* Dy$_3$SmTl$_4$S$_8$ in R-3m, no. 166: r2SCAN+rVV10 nearest neighbours (Dy–S) 2.74 Å, nearest neighbours (Sm–S) 2.79 Å, nearest neighbours (Tl–S) 3.18 Å
* GaAu$_2$Sr in R-3m, no. 166: SevenNet-0 (machine-learned potential) elastic constant C44 18.31 GPa, Poisson's ratio (Hill average) 0.368, longitudinal speed of sound in a polycrystal 2.926 km/s, transverse speed of sound in a polycrystal 1.336 km/s, elastic Debye temperature 154.7 K
* amorphous SiO2/largely crystalline HfO2 with an oxide layer of 75% Y and 25% Tl: r2SCAN with HSE06's opening (remark: a learned potential made the glass) computed slab gap 4.479 eV
* ML PtS$_2$ supported on HfSiS: r2SCAN+rVV10 unrelaxed work of separation 0.294 J/m², spacing 3.196 Å, work function of the contact 4.729 eV, change of vacuum level on adding the sheet 0.240 eV
* RhNi$_4$Sc in F-43m, no. 216: DFT (r2SCAN) reflectance (450 nm) 60 %, reflectance (550 nm) 60 %, reflectance (633 nm) 61 %, reflectance (650 nm) 62 %
* YScIn2N4 in P-42m: hybrid DFT (HSE06) volume 15.8 Å³ per atom
* PuTlTe$_2$ in R-3m, no. 166: r2SCAN+rVV10 shifted to the HSE06 gap refractive index at long wavelengths 2.83, electronic permittivity 8.03, refractive index at 589 nm 3.39, birefringence at long wavelengths 0.144, birefringence at 589 nm 0.485, onset of direct absorption at 1 per μm 2.06 eV
* argyrodite Li$_6$PO$_5$Br: DFT-PBEsol volume 10.9 Å³ per atom
* Sc$_4$SnCBi in Cmcm, no. 63: DFT (r2SCAN) volume 21.5 Å³ per atom
* SrYAuS3 in Cmcm: DFT (r2SCAN) (remark: without LO-TO splitting) highest zone-center phonon frequency 306 cm⁻¹
* 8H-zinc sulphide, antisite S on the Zn sublattice, Wyckoff position 2b at (1/3, 2/3, 0.75): r2SCAN with HSE06 band edges zero phonon line (hole capture at charge -1) 1.99 eV, relaxation energy (hole capture at charge -1) 0.96 eV, mean phonon energy (hole capture at charge -1) 21 meV, lower bound on the Huang Rhys factor (hole capture at charge -1) 45.4, classical barrier to nonradiative capture (hole capture at charge -1) 0.27 eV, emission peak if radiative (hole capture at charge -1) 1.02 eV
* Mn$_3$TlS$_6$ in P-3m1, no. 164: r2SCAN+rVV10 states at Fermi level with spin-orbit coupling 0.29 per eV per atom
* TiN (001) in contact with K-terminated KMgF$_3$ (001): r2SCAN+rVV10 with HSE06 band edges (remark: the interface didn't stay intact) electron barrier 2.96 eV
* C$_{20}$H$_{26}$MnN$_4$O$_{12}$S$_2$ in P-1, no. 2: r2SCAN+rVV10 bulk modulus 27 GPa
* Ba2ThBe2As4 in C2/m, No. 12: r2SCAN+rVV10 volume 25.3 Å³ per atom
* AuPt$_3$Ba$_4$ in Pmm2, no. 25: DFT (r2SCAN) states at Fermi level with spin-orbit coupling 0.33 per eV per atom
* Al$_9$Pd$_2$Sr (101) surface in I4$_1$/amd, no. 141, outermost layer a half layer of Pd, subsurface 2 Al: DFT (r2SCAN) work function 3.89 eV
* Li$_{12}$Na$_3$RbSi$_4$O$_{16}$ in I4/m, no. 87: DFT (r2SCAN) formation energy -2.51 eV per atom
* SnHfO$_4$ in I-4m2, no. 119: DFT (r2SCAN) highest polar longitudinal frequency 763 cm-1
* TlCsSe in P4/nmm, no. 129: r2SCAN+rVV10 electron mass (in the ab plane) 0.75 m_e, electron mass (along c) 0.31 m_e
* TlHgAs3S6 in P21/c: DFT (r2SCAN) electron mass (at 3° from the normal to the bc plane) 0.59 m_e, electron mass (at 3° from c) 0.67 m_e, electron mass (along b) 1.2 m_e
* ScAuO$_3$ in Cmmm, no. 65: DFT (r2SCAN) mean electron effective mass 3.50 electron masses
* Ag$_5$Te$_6$ in C2/m, no. 12: r2SCAN+rVV10 permittivity at 633 nm (ε1) -12, permittivity at 633 nm (ε2) 4.1
* FeAs$_4$ in C2/m, no. 12: r2SCAN + spin-orbit coupling (remark: The undoped crystal's own electrons and holes change the coefficient by 10 μV/K or more up to 10¹⁸ per cm³ at 300 K, up to 10¹⁹ at 600 K and up to 10²⁰ at 900 K, and the second set's often at heavier doping and lower temperature too. Those values hang on the gap, and on giving electrons and holes the same relaxation time. r2SCAN usually makes a gap too narrow. HSE06 gives these bands a gap of 0.66 eV) undoped Seebeck coefficient with scattering by density of states (300 K) -53 μV/K, undoped Seebeck coefficient with scattering by density of states (600 K) 70 μV/K, undoped Seebeck coefficient with scattering by density of states (900 K) 93 μV/K